LaPtO₃ (Pbcm); DFT (r2SCAN); mean vibrational wavenumber of the La sublattice: 119 1/cm; mean vibrational wavenumber of the Pt sublattice: 153 1/cm; mean vibrational wavenumber of the O sublattice: 403 1/cm
Ca₃N₂ (C2/m); DFT (r2SCAN); mean vibrational wavenumber of the Ca sublattice: 210 1/cm; mean vibrational wavenumber of the N sublattice: 347 1/cm